Calculated properties

Compound; Symmetry; Theory; Remark; Formation energy [eV/atom]
Li₄NH; I4₁/a, #88; DFT (r2SCAN); -; -0.46
Na₂Ta₂(P₂O₇)₃; P6₃/m, #176; DFT (r2SCAN); -; -2.56
K₃PdF₆; P2₁/c, #14; DFT (r2SCAN); -; -2.46
La5AgIn4; P4/mmm; DFT (PBEsol); -; -0.47
BaIrGe₃; I4mm, #107; DFT (r2SCAN); -; -0.56
Fe₂PtNi₂; P4mm, #99; DFT-LDA; doubtful: it includes the strain energy of another functional's geometry; 0.00
Ce₂BiN; P4/nmm, #129; r²SCAN+rVV10; -; -1.45
Mn₅Co₆Ge; Immm, #71; DFT (PBEsol); -; -0.07